## MgCo3O6 [C2]
hybrid DFT (HSE06) results
maximum absolute site-projected moment within Co spheres: 1.04 μ_B